Calculated properties

At the r²SCAN level, CaPtAl2Si (space group I4mm, tetragonal) shows a modulus of the aluminum nuclear quadrupole coupling e²Qq/h of 7.32 MHz, a highest Al NQR frequency of 2.19 MHz, a Si-site Vzz of -1.31 ×10²¹ V/m² and an electric field gradient asymmetry η at the silicon nucleus of 0.00.
At the r²SCAN level, LaPt5Ge2 (space group Immm, orthorhombic) shows a modulus of the germanium nuclear quadrupole coupling e²Qq/h of 46.7 MHz and a highest Ge NQR frequency of 7.77 MHz.